Within r2SCAN, Y at infinite dilution in B2 ScAl (remark: it replaces Sc; with a chemical potential of -0.3 eV for the replaced atom) is found to have a solution enthalpy referenced to the pure solute element of -0.03 eV.